{"formula": "Hf2WNi", "sg": "P4/mmm", "xc": "DFT-r2SCAN", "volume [Å³/atom]": 17.1}
{"formula": "C2N4O4Se3", "sg": "C2/c, monoclinic", "xc": "r2SCAN+D3(BJ)-ATM", "volume [Å³/atom]": 16.1}